Simulation summary

TiGePo (space group #129); r2SCAN+rVV10; energy of exfoliation 26.5 meV/Å²